Simulation summary

crystal; symmetry; theory; remark; result
PdSbI; Pca21; rev-vdW-DF2; -; "unit-cell volume 324.4 Å³; number of atoms in the cell 12"
CrO(OH); R3m; PBE+U; -; conventional cell volume (hexagonal axes, Z = 3) 108.2 Å³
Y3ZrTi2N6; C2/m; DFT (PBEsol); -; unit cell volume (24 atoms) 287.0 Å³
RuAl3Sc4; Im-3m; DFT (PBEsol); -; volume of the conventional unit cell (16 atoms) 287.9 Å³
SmRu2; P6/mmm; DFT (PBE); -; unit cell volume (Z = 1) 64.71 Å³
ScCsO2; R-3m; DFT (PBEsol); -; "unit cell volume (hexagonal axes, Z = 3) 189.5 Å³; volume per atom 15.79 Å³"
MgZr2N; C2/m; r2SCAN meta-GGA; doubtful; "volume of the conventional unit cell 144.4 Å³; number of formula units Z 2; volume per atom 18.04 Å³"
Ga3InSb3As; P3m1; DFT-LDA; -; "unit cell volume (8 atoms) 221.1 Å³; volume per atom 27.64 Å³"
Ir3Ge; Fm-3m; DFT (PBEsol); -; "volume of the conventional unit cell 232.7 Å³; number of atoms in the cell 16; volume per atom 14.54 Å³"
BeCu2F6; Pnma; DFT (PBEsol); -; cell volume V (36 atoms) 422.6 Å³
CrSc2MnO6; P21/c; r2SCAN meta-GGA; -; "unit cell volume 204.6 Å³; number of atoms in the cell 20"
BaCO3 (barium carbonate); Imm2; MACE-MPA-0 (machine-learned potential); -; "volume of the unit cell (Z = 2) 166.7 Å³; volume per atom 16.67 Å³"
Zn5HgS4Te2; R3; PET-OMat-S (machine-learned potential); -; "cell volume V (hexagonal axes) 871.8 Å³; number of atoms in the cell 36"
AlW4; I4/m; r2SCAN+SOC; -; "unit cell volume 156.5 Å³; number of atoms in the cell 10; volume per atom 15.65 Å³"
LiGaS2; P3m1; DFT (PBEsol); -; "unit-cell volume 80.00 Å³; number of formula units Z 1"
Ga2Sc5YO2; Amm2; DFT (PBEsol); -; "cell volume 336.6 Å³; number of atoms in the cell 20; volume per atom 16.83 Å³"
Ta2HfZnO8; P2; HSE06 hybrid DFT; -; conventional cell volume (12 atoms) 139.4 Å³
CuTa5; Cmmm; r2SCAN meta-GGA; -; conventional cell volume (Z = 2) 204.3 Å³
ordered AlP0.8Sb0.2; Imm2; DFT-LDA; -; volume of the unit cell (20 atoms) 428.9 Å³
CdO (cadmium oxide); Fm-3m; r2SCAN meta-GGA; -; "unit-cell volume (Z = 4) 104.2 Å³; volume per atom 13.03 Å³"
Cs2S3 (dicesium trisulfide); Cmc21; DFT (PBE); -; "unit cell volume 737.2 Å³; number of formula units Z 4; volume per atom 36.86 Å³"
NbW2; Cmme; DFT (PBEsol); -; "cell volume (12 atoms) 194.6 Å³; volume per atom 16.22 Å³"
OsO4; C2/c; RPBE; -; "conventional cell volume 531.0 Å³; number of formula units Z 4; volume per atom 26.55 Å³"
Sc2Pb2O5; P4/mmm; mBEEF; -; "unit-cell volume (Z = 1) 135.3 Å³; volume per atom 15.03 Å³"
KAuO2; Cmcm; PET-OMat-S (machine-learned potential); -; "unit cell volume 329.6 Å³; number of formula units Z 4; volume per atom 20.60 Å³"
AlYSi2O7; C2; r2SCAN+rVV10; -; unit cell volume (22 atoms) 238.4 Å³
InNaS2; C2; DFT (PBEsol); -; "cell volume 181.8 Å³; number of atoms in the cell 8; volume per atom 22.72 Å³"
IrMo3O8; P2/m; r2SCAN meta-GGA; -; "cell volume V 134.9 Å³; number of formula units Z 1"
MnTe4; P4/mcc; DFT (PBEsol); not the ground state; "unit-cell volume (Z = 2) 271.1 Å³; volume per atom 27.11 Å³"
Ag23AuBO32As7; P1; r2SCAN meta-GGA; -; unit cell volume (64 atoms) 903.7 Å³
GaDy4SbS9; Aea2; DFT-LDA; -; "unit cell volume 2449 Å³; number of formula units Z 8"
rock-salt zinc oxide; -; SevenNet-l3i5 (machine-learned potential); -; "unit-cell volume 81.63 Å³; number of atoms in the cell 8"